Calculated properties

r2SCAN run on ScHfRu2 in P4/mmm, tetragonal finished: absorptive part ε_2 of the interband dielectric function averaged from 800 to 2500 nm = 10
r2SCAN run on Cr2RuPt9 in P4/mmm, tetragonal finished: magnetic moment = 0.2 μB/atom
r2SCAN run on Ca2Pd3PtGe4 in P-4m2, tetragonal finished: reflectance at a wavelength of 450 nm = 46 %, reflectance at a wavelength of 550 nm = 66 %, reflectance at a wavelength of 633 nm = 71 %, reflectance at a wavelength of 650 nm = 72 %
r2SCAN run on ScAsTe in Pnma finished: CBM effective mass = 0.40 m₀
r2SCAN run on (100)-oriented Sc2CO surface in Fd-3m, cubic finished: electron work function = 3.3 eV
r2SCAN+U run on EuCrAmSnO6 in F-43m, cubic (remark: One compound that might be among its lowest competing phases, EuCr4Am3O12 (structure by analogy, space group Pm, with 20 atoms in its primitive cell), went uncalculated, so the energy above the hull may be too low) finished: hull distance = 127 meV per atom
r2SCAN+rVV10 run on In2Zr3Te6 in C2/m finished: spectral extent of optical hyperbolicity = 0.30 eV, absorptive part ε_2 of the interband dielectric function averaged from 800 to 2500 nm = 9.1
r2SCAN+D3(BJ)-ATM run on C6H2Br2N2O in P212121, at 2 GPa finished: CBM effective mass = 3.39 m₀
r2SCAN run on KBiNiO3 in P21/m, (001) surface, no spin finished: specific surface energy = 0.0 J/m2
r2SCAN run on AgZn4Al7 in P-3m1, trigonal finished: bare Drude plasma energy = 8.52 eV, smallest principal value of unscreened ħω_p = 7.81 eV, lowest plasmon excitation energy = 14.31 eV, −Re(ε)/Im(ε) at a wavelength of 633 nm = 1.2, α_s (opaque sample) = 13 %, luminous transmittance T_lum for a 10 nm thin film = 10 %
r2SCAN run on Pb2Ge8SeS3Te6 in Cm, monoclinic finished: CBM effective mass = 0.32 m₀
HSE06 run on RbCd3Br7 in C2/m finished: calculated energy gap = 3.1 eV
r2SCAN + spin-orbit coupling run on RbAlP2S7 in C2, monoclinic finished: spin-orbit-induced spin splitting in the valence band = 1 meV, SOC-induced conduction-band spin splitting = 4 meV
PBEsol run on CsKGa2S4 in I422, tetragonal finished: average high-frequency dielectric constant = 4.743, zero-frequency electronic refractive index (directional average) = 2.178, extraordinary minus ordinary refractive index = 0.262
r2SCAN run on IrPdIn2 in P4/mmm, tetragonal finished: reflectance at a wavelength of 450 nm = 40 %, reflectance at a wavelength of 550 nm = 41 %, reflectance at a wavelength of 633 nm = 49 %, reflectance at a wavelength of 650 nm = 51 %
r2SCAN run on MgWNi14 in P4/mmm finished: total spin magnetic moment with spin-orbit coupling = 6.74 μB per formula unit